DFT results

We ran HSE06 with spin–orbit coupling on the junction between GaAs and Zn0.6875Mg0.3125S0.3125Se0.6875, strained to GaAs (110) (remark: this method failed a lab check: barrier for electrons) and found that its CBO (Zn0.6875Mg0.3125S0.3125Se0.6875 − GaAs) is 0.126 eV.
We ran HSEsol on tetragonal AlGa3Ir4Ca2 [P-4m2] and found that its density of electronic states g(E) within roughly 0.4 eV on either side of the Fermi level is 0.296 states/eV per atom.